CaCuIn2 (Cmcm) by r2SCAN meta-GGA -> volume of the unit cell 353.9 Å³, number of atoms in the cell 16
MgHg2 (I4/mmm) by r2SCAN meta-GGA -> unit cell volume 130.4 Å³, number of formula units Z 2
Zn7Al3 (No. 12) by r2SCAN meta-GGA -> volume of the unit cell (20 atoms) 299.2 Å³
In8AsP2Sb5 (Cm) by DFT (PBEsol) -> unit cell volume (32 atoms) 1004 Å³